{"compound": "ScFeAl5", "space_group": "P4/mmm", "method": "r²SCAN", "total spin moment [μB/formula unit]": 0.00}
{"compound": "Mn3CoNi4", "space_group": "P4/mmm", "method": "LDA", "remark": "another spin order may be lower", "total spin moment [μB/formula unit]": 6.09}
{"compound": "NiAuCu2", "space_group": "R3m", "method": "HISS", "remark": "another spin order may be lower", "total spin moment [μB/formula unit]": 1.08}
{"compound": "Cs2RbMn3F9", "space_group": "P63/mmc", "method": "r²SCAN", "total spin moment [μB/formula unit]": 0.00}
{"compound": "Na5Sr2N", "space_group": "R-3m", "method": "r²SCAN", "total spin moment [μB/formula unit]": 0.00}
{"compound": "Mo5SiB2", "space_group": "I4/mcm", "method": "r²SCAN", "total spin moment [μB/formula unit]": 0.00}
{"compound": "Co2RhAl", "space_group": "P4/mmm", "method": "r²SCAN", "remark": "another spin order may be lower", "total spin moment [μB/formula unit]": 3.89}
{"compound": "Na3As-type sodium phosphide", "method": "PBE", "total spin moment [μB/formula unit]": 0.00}
{"compound": "InNbF5", "space_group": "Imma", "method": "r²SCAN", "total spin moment [μB/formula unit]": 0.00}
{"compound": "Ba4InNbO8", "space_group": "Cmmm", "method": "HSE06", "total spin moment [μB/formula unit]": 0.00}
{"compound": "BiRhTe", "space_group": "P213", "method": "rev-vdW-DF2", "total spin moment [μB/formula unit]": 0.00}
{"compound": "Li3AsSe4", "space_group": "I-42m", "method": "r²SCAN", "total spin moment [μB/formula unit]": 0.00}
{"compound": "NbCu3", "space_group": "Cmcm", "method": "r²SCAN", "total spin moment [μB/formula unit]": 0.00}
{"compound": "Gd2Te3 (gadolinium(III) telluride)", "space_group": "Pnma", "method": "r²SCAN+rVV10", "total spin moment [μB/formula unit]": 0.00}
{"compound": "NbSe5", "space_group": "P-1", "method": "vdW-DF3-opt2", "total spin moment [μB/formula unit]": 0.00}
{"compound": "HfMoN2F2", "space_group": "P-4m2", "method": "PBEsol", "remark": "another spin order may be lower", "total spin moment [μB/formula unit]": 1.93}